Within r2SCAN+SOC, a (10$\bar{1}$0)-oriented surface of Sc$_2$Ir$_3$Ga in P$\bar{3}$m1, no. 164 (7.6 Å film) is found to have an electron work function of 4.04 eV.
A (001)-oriented surface of NiCu$_2$Zn$_5$ in I4/mmm, no. 139 (half a layer of Zn termination above 2 Cu) was studied in DFT-r2SCAN, where its electron work function equals 4.04 eV.
Within DFT-r2SCAN, a (10$\bar{1}$0)-oriented surface of SrV$_6$O$_{11}$ in P6$_3$/mmc, no. 194 (VO$_4$ (out of SrVO$_4$) termination above 4 V) is found to have an electron work function of 3.79 eV.
Within DFT-r2SCAN, a (0001)-oriented surface of YPd$_2$Al in P6$_3$/mmc, no. 194 (Y termination above Pd) is found to have an electron work function of 2.57 eV.
The (10-11) surface of Nb5Si3B in P63/mcm (ending in Nb2B over NbSi) was studied in DFT-r2SCAN, where its electron work function equals 3.96 eV.
The (101) surface of YRh4ZnIn2 in P4/mmm (ending in half a plane of YZn over Rh) was studied in DFT-r2SCAN, where its electron work function equals 3.39 eV.
A (10$\bar{1}$0)-oriented surface of Ag$_2$CrO$_2$ in P$\bar{3}$m1, no. 164 (10.1 Å film) was studied in MS-B86bl, where its electron work function equals 4.36 eV.
Within DFT-r2SCAN, a (110)-oriented surface of NiAs-type IrSn (10.4 Å film) is found to have an electron work function of 4.46 eV.
A (201)-oriented surface of Zr$_2$WSi$_2$ in P4/mbm, no. 127 (Si termination above Zr) was studied in DFT-r2SCAN, where its electron work function equals 4.31 eV.
A (100)-oriented surface of Rh$_4$Si$_3$As in Cmc2$_1$, no. 36 was studied in DFT-r2SCAN, where its electron work function equals 4.88 eV.
A (100)-oriented surface of Y$_2$Pd in Pnma, no. 62 (Y termination above Y) was studied in DFT-r2SCAN, where its electron work function equals 2.73 eV.
A (11$\bar{2}$0)-oriented surface of Ti$_3$Pt$_2$NiGe$_3$ in P3m1, no. 156 (6.2 Å film) was studied in DFT-HSE06, where its electron work function equals 4.27 eV.
Within r2SCAN+SOC, a (110)-oriented surface of Ir$_2$ZnAl in Fm$\bar{3}$m, no. 225 (12.7 Å film) is found to have an electron work function of 5.01 eV.
Within DFT-r2SCAN, a (101)-oriented surface of Tm$_6$Ni$_2$Hg in Immm, no. 71 (no spin) is found to have an electron work function of 3.54 eV.
A (10-10) film of MgSc3In2 (about 9 Å thick ({211} on the underlying cubic axes), with Pb for the outermost In) was studied in DFT (LDA), where its electron work function equals 3.27 eV.
Within DFT-r2SCAN, a (331)-oriented surface of MgAg$_2$Sn in Fm$\bar{3}$m, no. 225 is found to have an electron work function of 4.48 eV.
A (110)-oriented surface of HfNb$_2$Mo in Fm$\bar{3}$m, no. 225 was studied in DFT-r2SCAN, where its electron work function equals 4.36 eV.
A (10$\bar{1}$0)-oriented surface of TaMoAs$_2$ in P$\bar{3}$m1, no. 164 (8.6 Å film) was studied in MS-PBEl, where its electron work function equals 4.49 eV.
The (001) surface of LiSr3Pd in Pnma was studied in DFT-r2SCAN, where its electron work function equals 2.74 eV.
Within DFT-r2SCAN, the (100) surface of Ni2AlO4 in Fd-3m is found to have an electron work function of 5.59 eV.
Within DFT-HSE06, a (110)-oriented surface of TiAuCuIn in F$\bar{4}$3m, no. 216 (9.0 Å film) is found to have an electron work function of 4.69 eV.
The (11-20) surface of AuInSb in P3m1 (12.2 Å film) was studied in SOGGA, where its electron work function equals 4.40 eV.
Within DFT-r2SCAN, a (001)-oriented Zn2CsP2 surface in #139 is found to have an electron work function of 1.77 eV.
Within OFR2, a sheet of TaSe2 is found to have an electron work function of 5.40 eV.